Simulation summary

| Formula | Symmetry | Method | Result |
|---|---|---|---|
| Fe₅ZrB₂ | Immm | r2SCAN | nearest neighbours (Fe–B) 2.18 Å; nearest neighbours (Zr–B) 2.59 Å |
| RhCoW₂ | I4/mmm | r2SCAN | nearest neighbours (Co–Rh) 2.69 Å; nearest neighbours (W–W) 2.69 Å |
| HfHTeCl | R3m | r2SCAN+rVV10 | nearest neighbours (Hf–H) 2.08 Å; nearest neighbours (H–Cl) 2.69 Å; nearest neighbours (Hf–Te) 2.86 Å |
| Y6Ge3Se2S | C2/m | r2SCAN | nearest neighbours (Y–Ge) 2.85 Å; nearest neighbours (Y–S) 2.92 Å; nearest neighbours (Y–Se) 2.96 Å |
| Sn₂PtZr₆ | P6̄2m | r2SCAN | nearest neighbours (Zr–Pt) 2.71 Å; nearest neighbours (Zr–Sn) 3.03 Å |
| Pd₂KSe₃ | R3̄m | r2SCAN+rVV10 | nearest neighbours (Pd–Se) 2.45 Å; nearest neighbours (K–Pd) 3.31 Å |
| CdAu₂Li₄Ge | P4̄m2 | r2SCAN | nearest neighbours (Au–Ge) 2.65 Å; nearest neighbours (Li–Au) 2.65 Å; nearest neighbours (Li–Li) 2.68 Å; nearest neighbours (Li–Cd) 2.80 Å |
| C₂₃H₁₄O₃ | P1̄ | r2SCAN+rVV10 | nearest neighbours (C–H) 1.08 Å; nearest neighbours (C–O) 1.22 Å; nearest neighbours (C–C) 1.35 Å |
| InAg₄Sc₂ | R3̄m | r2SCAN | nearest neighbours (Ag–Ag) 2.82 Å; nearest neighbours (Sc–Ag) 2.83 Å; nearest neighbours (Ag–In) 2.85 Å |
| calcium strontium orthosilicate | P2₁/m | r2SCAN | nearest neighbours (Si–O) 1.62 Å; nearest neighbours (Ca–O) 2.32 Å; nearest neighbours (Sr–O) 2.49 Å |
| MnRu2 | Cm | r2SCAN | nearest neighbours (Mn–Ru) 2.59 Å; nearest neighbours (Ru–Ru) 2.63 Å |
| FeSr₃Ge₂O₉ | P3̄m1 | r2SCAN+U | nearest neighbours (Ge–O) 1.89 Å; nearest neighbours (Fe–O) 1.95 Å; nearest neighbours (Sr–O) 2.69 Å |